According to r²SCAN+rVV10 shifted to the HSE06 gap, C24H30N6O6S4 in P-1 has a lowest photon energy with direct absorption coefficient α_dir ≥ 1 μm⁻¹ of 3.59 eV, a theoretical absorption onset relative to the band gap of 0.02 eV, a lowest photon energy with direct absorption coefficient α_dir ≥ 10 μm⁻¹ of 3.59 eV, an α_direct at λ = 589 nm of 0.00 per μm and an ideal solar cell efficiency for a 0.5 μm thick absorber with direct absorption only of 0.8 %. At the r²SCAN+rVV10 level, Sn3As in Pmm2 shows a R(450 nm) of 74 %, a R(550 nm) of 74 %, a R(633 nm) of 75 % and a R(650 nm) of 76 %. According to r2SCAN meta-GGA, InB3O6 in Ibam has an average In Bader charge of 2.11 e, an average B Bader charge of 2.44 e and an average O Bader charge of -1.57 e. At the SCAN level, ZrVSe3Te in P3m1 shows an electronic DOS in a window of about ±0.2 eV centered on the Fermi energy of 0.327 states/eV per atom, a spin polarisation of the electronic states near the Fermi level of 71.89 % and a maximum site-projected spin moment of 1.597 μ_B. According to r²SCAN+rVV10, Cs2ZnBr4 (caesium tetrabromozincate) in Pnma has an average frequency weighted by the Cs partial VDOS of 50 cm⁻¹, an average frequency weighted by the Zn partial VDOS of 156 cm⁻¹ and an average frequency weighted by the Br partial VDOS of 89 cm⁻¹. According to r2SCAN meta-GGA, stannite CZGeS (at 600 K) has a median mean free path of heat-carrying phonons of 67 nm, a median group velocity of heat-carrying phonons of 2.7 km s⁻¹ and a thermal-conductivity-weighted median phonon lifetime of 24 ps. According to DFT (PBEsol), MnNi7 in R-3m has an atomic volume of 10.6 Å^3/atom. According to r²SCAN shifted to the HSE06 gap, BaSrGdSbO6 in P-1 has a lowest photon energy with direct absorption coefficient α_dir ≥ 1 μm⁻¹ of 5.88 eV, a theoretical absorption onset relative to the band gap of 0.25 eV, a lowest photon energy with direct absorption coefficient α_dir ≥ 10 μm⁻¹ of 6.18 eV, an α_direct at λ = 589 nm of 0.00 per μm and an ideal solar cell efficiency for a 0.5 μm thick absorber with direct absorption only of 0.0 %.